DFT results

formula & symmetry & system & theory & lowest optical phonon at the zone centre (negative if imaginary) [cm⁻¹] \\
\hline
Ta$_{2}$Co & No. 140 & -3% biaxial (001) strain at constant perpendicular cell length & HSE06 & 113.5 \\